formula; symmetry; system; functional; remark; result
cubic double perovskite Sr2AlSbO6; -; CB electrons; HSE06 with spin–orbit coupling; -; "thermopower at 600 K for a doping level of 1e+18 cm⁻³ -437 μV/K; thermopower at 600 K for a doping level of 1e+19 cm⁻³ -244 μV/K; thermopower at 600 K for a doping level of 1e+20 cm⁻³ -88 μV/K"
PaNpVO6; P-31c; -; r2SCAN shifted to the HSE06 gap; -; "calculated optical absorption onset relative to E_g 0.28 eV; lowest photon energy with direct absorption coefficient α_dir ≥ 10 μm⁻¹ 3.16 eV; optical absorption coefficient for vertical transitions at a wavelength of 589 nm 0.00 per μm; ideal solar conversion efficiency of a 0.5 micron thick PV cell without phonon-assisted absorption 11.1 %"
amorphous Zr29Y27Cu22Ti22; -; -; r2SCAN; "a learned potential made the glass; this method failed its lab check"; "total thermal conductivity at 300 K 4.18 W/m·K; electronic contribution to the thermal conductivity at 300 K 3.66 W/m·K; vibrational thermal conductivity κ_vib (300 K) 0.51 W/m·K"
trigonal Mg3Cd3Se5Te; P3m1; -1.6% uniaxial strain along [0001]; HSE06; -; "lattice parameter a 4.361 Å; unit cell dimension c 20.76 Å; density 4.529 g/cm3; ⟨d_NN⟩ 2.615 Å; min. Se–1NN distance 2.566 Å; distance from selenium to the furthest atom in its first coordination sphere 2.656 Å"
triclinic C10H11N3OS; P-1; -; r2SCAN+rVV10; -; "E_hull 263 meV/atom; cohesive energy per atom 4.79 eV per atom; density 1.46 g/cm3"
La3AlO6; Cmc21; -; an estimate of Ce³⁺'s light (r2SCAN+U ΔSCF and a learned potential's force constants); -; "estimated Ce³⁺ Stokes shift 0.53 eV; estimated bandwidth of each component of the Ce³⁺ emission doublet at 300 K 301 meV"
monoclinic Cs2BaNpSe4; P2/m; -; r2SCAN+rVV10; -; spontaneous magnetization 0.12 T
monoclinic BiSe2(100)/orthorhombic FeSe2(101); -; -; r2SCAN+rVV10; -; "ideal work of separation 0.670 J/m²; shortest interatomic distance across the interface 2.41 Å; potential step due to the interface dipole 0.667 eV"